Simulation summary

SnNbS2 (P63/mmc)
functional: HSE06 hybrid DFT
theoretical electronic band gap: 0.00 eV